Formula, Symmetry, Method, Remark, Result
cubic ZrO₂, "Fm3̄m, cubic", r2SCAN, -, cell volume V (Z = 4) 131.8 Å³; volume per atom 10.98 Å³
Cs₂Si₂Te₅, "C2/c, monoclinic", r2SCAN+rVV10, -, cell volume V 2956 Å³; number of atoms in the cell 72
Al₆Ru₄EuBa, "P6/mmm, hexagonal", MACE-MPA-0 (machine-learned potential), doubtful: it relaxed to a cell whose proportions differ from the given one's by over 8%, cell volume V 228.5 Å³; number of formula units Z 1; volume per atom 19.04 Å³
ZrSe₂, "P3̄m1, trigonal", PBE+D3(BJ), -, cell volume V 72.96 Å³; number of formula units Z 1; volume per atom 24.32 Å³
NbAg₂KS₄, "I4̄2m, tetragonal", HSEsol, -, cell volume V 393.0 Å³; number of atoms in the cell 16
BaCO₂F₂, "C2/m, monoclinic", r2SCAN, -, cell volume V (36 atoms) 669.2 Å³
Ta3Mo2Ir, P4/mmm, r2SCAN, -, cell volume V (6 atoms) 99.00 Å³; volume per atom 16.50 Å³
WCrN₂, "P6₃/mmc, hexagonal", PBEsol, doubtful, cell volume V (Z = 2) 72.60 Å³; volume per atom 9.075 Å³
TiO₂, "C222₁, orthorhombic", PET-MAD-S 1.6+D3(BJ) (machine-learned potential), -, cell volume V 577.0 Å³; number of atoms in the cell 24
InB7N8, Imm2, rev-vdW-DF2, -, cell volume V (Z = 2) 327.1 Å³
Ti₂SrBaO₆, "Fm3̄m, cubic", PET-OMat-S (machine-learned potential), -, cell volume V 508.1 Å³; number of atoms in the cell 40
CaRb₂Cl₂I₂, "I4/mmm, tetragonal", rSCAN, -, cell volume V (Z = 2) 535.6 Å³; volume per atom 38.26 Å³
ordered Hf₀.₅Ti₀.₅O₂, "P1̄, triclinic", r2SCAN, -, cell volume V 130.2 Å³; number of atoms in the cell 12
HgCd₃Sb₄AsP₃, "Cm, monoclinic", PBEsol, -, cell volume V (24 atoms) 554.8 Å³; volume per atom 23.12 Å³
AlCdLiF₆, "R3̄, rhombohedral", r2SCAN+rVV10, -, "cell volume V (hexagonal axes, Z = 6) 626.9 Å³"
OsFr₂BrClF₄, "Fmm2, orthorhombic", r2SCAN, -, cell volume V (Z = 4) 915.1 Å³; volume per atom 25.42 Å³
ZrNbCu2Si4, P4mm, r2SCAN+SOC, -, cell volume V 117.6 Å³; number of atoms in the cell 8
LaSb₃O₉, "Cmcm, orthorhombic", HSE06, -, cell volume V 684.8 Å³; number of atoms in the cell 52
ScNiRuZn, F-43m, r2SCAN, -, cell volume V (Z = 4) 225.8 Å³
CuNa₅O₂Te, "P4/mmm, tetragonal", r2SCAN, -, cell volume V 183.1 Å³; number of atoms in the cell 9
Zn₄PdCa₅, "P4/mmm, tetragonal", r2SCAN, -, cell volume V 236.9 Å³; number of formula units Z 1
TiWS₂Se₂, "P3m1, trigonal", GFN1-xTB (tight binding), doubtful: it relaxed to a cell whose proportions differ from the given one's by over 8%, cell volume V (6 atoms) 104.4 Å³; volume per atom 17.40 Å³
Cr₅NbB₃, "Pmma, orthorhombic", PBE, -, cell volume V 184.3 Å³; number of atoms in the cell 18; volume per atom 10.24 Å³
SrPt2GaAl, I-4m2, r2SCAN, -, cell volume V (10 atoms) 199.3 Å³; volume per atom 19.93 Å³
Nb₃TiS₆, "P6₃22, hexagonal", r2SCAN, -, cell volume V 364.2 Å³; number of formula units Z 2; volume per atom 18.21 Å³
β-VTeO₄, "P2₁/c, monoclinic", r2SCAN, -, cell volume V (24 atoms) 324.5 Å³; volume per atom 13.52 Å³
Al₈Ag₂RhTi, "P422, tetragonal", r2SCAN, -, cell volume V (Z = 1) 204.5 Å³
Ga₂Ba₃O₆, "I4/mmm, tetragonal", PBEsol, -, cell volume V (22 atoms) 333.6 Å³
Ge₂MoO₆, "P4₂/mnm, tetragonal", r2SCAN+U, -, cell volume V 180.9 Å³; number of formula units Z 2
Au₃Pt₃WMo, "I4mm, tetragonal", EAM (force field), -, cell volume V 531.3 Å³; number of formula units Z 4; volume per atom 16.60 Å³
InNiPtHf, "F4̄3m, cubic", r2SCAN, -, cell volume V 265.5 Å³; number of formula units Z 4
Ba₃Cs, "Fm3̄m, cubic", PET-OMat-S (machine-learned potential), -, cell volume V (16 atoms) 1153 Å³